With PBEsol+DMFT, we obtain for CoPtZn2 in P4/mmm, #123 a long-time d-shell moment in the paramagnet (maximum over sites) of 0.957 Bohr magnetons and a maximum instantaneous local moment of a d shell of 1.557 Bohr magnetons.
With PBEsol+DMFT, we obtain for W2MnPtNi2 in P4mm, #99 (-0.8% (100) biaxial strain) a long-time d-shell moment in the paramagnet (maximum over sites) of 2.581 Bohr magnetons and a maximum instantaneous local moment of a d shell of 3.043 Bohr magnetons.
With PBEsol+DMFT, we obtain for AlB2-type MnB2 (remark: not the ground state) a long-time d-shell moment in the paramagnet (maximum over sites) of 1.922 Bohr magnetons and a maximum instantaneous local moment of a d shell of 2.571 Bohr magnetons.
With PBEsol+DMFT, we obtain for MoVS2Se2 in P3m1, #156 a long-time d-shell moment in the paramagnet (maximum over sites) of 0.526 Bohr magnetons, a maximum instantaneous local moment of a d shell of 1.846 Bohr magnetons and a quasiparticle mass enhancement 1/Z of 1.491.
Calculations on NiH3 in R-3c, #167 with PBEsol+DMFT yield a long-time d-shell moment in the paramagnet (maximum over sites) of 0.030 Bohr magnetons, a maximum instantaneous local moment of a d shell of 0.958 Bohr magnetons and a quasiparticle mass enhancement 1/Z of 1.147.
Calculations on Sr2CuPd3P4 in P-4m2 (on the lattice of Sr2CuNi3P4) with PBEsol+DMFT yield a long-time d-shell moment in the paramagnet (maximum over sites) of 0.023 Bohr magnetons, a maximum instantaneous local moment of a d shell of 0.791 Bohr magnetons and a quasiparticle mass enhancement 1/Z of 1.012.
Calculations on MgFe2O3 in Immm, #71 with PBEsol+DMFT yield a long-time d-shell moment in the paramagnet (maximum over sites) of 3.845 Bohr magnetons and a maximum instantaneous local moment of a d shell of 3.865 Bohr magnetons.
Calculations on V3Ir2 in P4/mmm, #123 with PBEsol+DMFT yield a long-time d-shell moment in the paramagnet (maximum over sites) of 0.381 Bohr magnetons, a maximum instantaneous local moment of a d shell of 1.883 Bohr magnetons and a quasiparticle mass enhancement 1/Z of 1.282.
Calculations on Rb2NaCoH6 in P-3m1, #164 (strained +3.6% in shear between [0001] and [1-100]) with PBEsol+DMFT yield a long-time d-shell moment in the paramagnet (maximum over sites) of 0.023 Bohr magnetons and a maximum instantaneous local moment of a d shell of 1.180 Bohr magnetons.
With PBEsol+DMFT, we obtain for MnCo4In3 in R-3m (+0.5% biaxial strain in the (0001) plane) a long-time d-shell moment in the paramagnet (maximum over sites) of 3.608 Bohr magnetons and a maximum instantaneous local moment of a d shell of 3.755 Bohr magnetons.
With PBEsol+DMFT, we obtain for TiSe2 in P6_3mc, #186 (-0.8% (0001) biaxial strain) a long-time d-shell moment in the paramagnet (maximum over sites) of 0.046 Bohr magnetons, a maximum instantaneous local moment of a d shell of 1.473 Bohr magnetons and a quasiparticle mass enhancement 1/Z of 1.107.